Simulation summary

* Cs2AgAcI6 (P-3m1, #164): r2SCAN+rVV10 formation enthalpy -1.5 eV/atom
* Sc7AsS5 (Cmcm, #63): r²SCAN formation enthalpy -1.9 eV/atom
* CuZnVO4 (R3, #146): r2SCAN+U formation enthalpy -1.8 eV/atom
* Pu4LaCo3 (I4/mcm, #140): BEEF-vdW (remark: doubtful) formation enthalpy 0.0 eV/atom
* AcSnF7 (P21, #4): r²SCAN formation enthalpy -3.5 eV/atom
* Sr6Mn5O16 (Cmce, #64): r2SCAN+U formation enthalpy -2.6 eV/atom
* Mn5ZnGa4 (P4/mmm, #123): r²SCAN formation enthalpy -0.2 eV/atom
* MnPt10 (C2/m, #12): MS-B86bl (remark: doubtful: it includes the strain energy of another functional's geometry) formation enthalpy -0.2 eV/atom